* CdZn2Te3 (space group Cc): HSE06 + spin-orbit coupling intrinsic Seebeck coefficient at 900 K with DOS scattering -948 μV K⁻¹
* PbPd(IO3)4 (space group P1, #1): DFT (r2SCAN) bandgap pressure coefficient αP 1.8 meV/GPa, theoretical band-gap deformation potential dE_g/d ln V -0.04 eV, theoretical dE_g^dir/d ln V -0.27 eV, bulk modulus B 24.5 GPa
* Y6MoO12 (space group R-3, #148), H(i) center, at the chemical potential limit most favorable to the defect: r²SCAN with HSE06 band edges (remark: further charges may be stable) ΔHf (EF = E_VBM + Eg/2) -0.18 eV
* C11b Ti2Pd(001) surface, outermost layer Ti, subsurface Ti: DFT (r2SCAN) workfunction 3.51 eV
* BaSr2Al9 (space group R-3m): DFT (r2SCAN) imaginary part of the dielectric constant due to interband transitions at 3 eV 14, imaginary part of the dielectric constant due to interband transitions at 5 eV 3.6
* Bi2SeS2 (space group Pnma): r²SCAN+rVV10 rigidity modulus 12 GPa, elastic modulus (E) 33 GPa
* SrYbI4 (space group P2/m, #10): r²SCAN shifted to the HSE06 gap + spin-orbit coupling zero-frequency electronic refractive index 1.87, high-frequency dielectric constant 3.51, RI at 589 nm 1.95, optical birefringence (λ → ∞) 0.062, birefringence at 589 nm 0.109, direct optical absorption onset E_onset at 1 μm⁻¹ 2.55 eV
* RbDy2Cl7 (space group Pnma): r²SCAN+rVV10 elastic stiffness constant C44 11.1 GPa, elastic stiffness constant C55 9.3 GPa, elastic stiffness constant C66 1.8 GPa
* film of TiN(001) on V-terminated A15-structured V3Si(001): r²SCAN+rVV10 work of interfacial separation per unit area 2.84 J/m2, adhesion energy Wad (capped at twice the metal's surface energy) 2.84 J/m2, equilibrium wetting angle θeq 54 °, interface spacing 1.84 angstrom
* Ni3CoSn3 (space group Cm, #8): DFT (PBEsol) D_calc 8.951 g/cm³, ⟨dNN⟩ 2.452 angstrom, cell length a 11.91 angstrom, lattice constant b 3.968 angstrom, c 4.956 angstrom, lattice parameter β (conventional cell) 110.5 °
* Sc2TeS2 (space group Immm, #71), Zr(Sc) center, at the chemical potential limit most favorable to the defect: r²SCAN+rVV10 with HSE06 band edges (remark: further charges may be stable) formation energy E_f of the defect with charge +1 for a Fermi level at the top of the valence band -0.66 eV, formation energy E_f of the defect with charge 0 for a Fermi level at the top of the valence band 0.57 eV, formation energy E_f of the defect with charge -1 for a Fermi level at the top of the valence band 2.53 eV
* tetragonal CdSnP2(100)/cubic CuI(100), lattice match 2: hybrid DFT (HSE06) (remark: not checked against measurements) Ev(CdSnP2) - Ev(CuI) 0.20 eV, Ec(CdSnP2) - Ec(CuI) -1.14 eV
* Ag2NiMnO4 (space group P2/m, #10): hybrid DFT (HSE06) maximum magnitude of the atomic-sphere moment μ(Mn) 2.70 μ_B, maximum magnitude of the atomic-sphere moment μ(Ni) 1.68 μ_B
* Mg3RhSn (space group Cmcm): DFT (r2SCAN) volume 19.5 A^3/atom
* Zr2PtZn (space group P4/mmm, #123): DFT (r2SCAN) volume 18.4 A^3/atom
* rock salt YBi: r²SCAN+rVV10 enthalpy of formation -1.14 eV per atom [observed: formation enthalpy = -44 kcal/mol (NaCl type)]
* LiSr2CoN2 (space group P42/mnm, #136): DFT (r2SCAN) principal EFG component Vzz at the Li site -0.67 ×10²¹ V/m², quadrupole asymmetry parameter for lithium 0.06, magnitude of the Li quadrupole coupling constant 0.648 MHz, highest nuclear quadrupole resonance frequency of lithium 0.324 MHz, principal EFG component Vzz at the Sr site -7.72 ×10²¹ V/m², quadrupole asymmetry parameter for strontium 0.00
* CaAuIn(100) surface (space group Pnma, #62), 10.9 Å slab: DFT (r2SCAN) ⟨dNN⟩ 2.888 angstrom, slab thickness between the outermost nuclei 10.12 angstrom, shortest interatomic contact 2.744 angstrom
* V4O3F9 (space group P1, #1): r²SCAN+U magnetisation μ0M 0.29 T
* L12 ScRh3(100)/cubic ZnS(100) stack, lattice match 2: r²SCAN+rVV10 (remark: this method failed a lab check: work of separation) interface separation energy 2.85 J/m2
* tetragonal BaSe3(001)/monoclinic TaON(100): r²SCAN+rVV10 with HSE06 band edges Ev(BaSe3) - Ev(TaON) 1.02 eV, Ec(BaSe3) - Ec(TaON) -0.200 eV
* TaW3S2Se6 (space group Pmm2), neutral W vacancy (site 2 of 3), 24-atom cell: hybrid DFT (HSE06) D(E) averaged from about 0.4 eV below to about 0.4 eV above EF 0.198 states/eV per atom
* C13H8F2O (space group C2/c, #15): r²SCAN+rVV10 effective electron mass in the b direction 4.8 m_e, electron effective mass along the c axis 4.9 m_e
* Ba2Pt3CuZn4 (space group P-4m2, #115): DFT (r2SCAN) theoretical band-gap energy (incl. SOC) 0.00 eV
* Sr2Zn3GaSn4 (space group P-4m2): DFT (r2SCAN) mean Bader atomic volume of strontium 21.0 Å3, mean Bader atomic volume of zinc 19.8 Å3, mean Bader atomic volume of gallium 22.1 Å3, mean Bader atomic volume of tin 31.1 Å3
* MnFe3PdNi5 (space group Pmm2, #25): DFT (PBEsol) enthalpy of formation 0.00 eV per atom
* W3BC (space group Cmcm, #63): DFT (r2SCAN) R at λ = 450 nm 54 %, R at λ = 550 nm 60 %, R at λ = 633 nm 60 %, R at λ = 650 nm 60 %
* SrRhZn4 (space group Pmma, #51): DFT (r2SCAN) real part of the relative permittivity at 633 nm -10, imaginary part of the dielectric constant at a wavelength of 633 nm 14
* NaBe4As3 (space group P4/mmm): PET-OMAD-S (machine-learned potential) (remark: doubtful: the cell is unstable against strain in DFT) elastic stiffness constant C11 141.0 GPa, elastic stiffness constant C12 17.93 GPa, elastic stiffness constant C13 17.20 GPa, elastic stiffness constant C33 60.28 GPa, elastic stiffness constant C44 -2.84 GPa
* BaSn2Bi (space group Cmcm, #63): r²SCAN+rVV10 orbital-resolved DOS at EF for Ba 5d (eV⁻¹ per Ba atom) 0.33, orbital-resolved DOS at EF for Sn 5s (eV⁻¹ per Sn atom) 0.058, orbital-resolved DOS at EF for Sn 5p (eV⁻¹ per Sn atom) 0.62, orbital-resolved DOS at EF for Bi 6s (eV⁻¹ per Bi atom) 0.073, orbital-resolved DOS at EF for Bi 6p (eV⁻¹ per Bi atom) 0.45
* KLaPuBr6 (space group P-31c, #163): r²SCAN+U total magnetic moment per atom 0.67 μ_B/atom
* rock salt RbI, iodine vacancy hopping, +1 charge state: CCSD(T) embedded in RPA+ 1NN hop barrier (d = 5.23 Å) 0.66 eV